Calculated properties

Compound & Space group & Theory & m$_e$* [m0] \\
\hline
Cs3AcTa2O8 & P-3m1 & r2SCAN & 0.46 \\
columbite-type magnesium metavanadate & - & r2SCAN & 5.70 \\
tetragonal PbZn$_4$SSe$_4$ & I-4m2, no. 119 & LDA & 0.42 \\
orthorhombic Cs$_2$OsCl$_2$F$_4$ & Fmmm, no. 69 & r2SCAN+rVV10 & 21.00 \\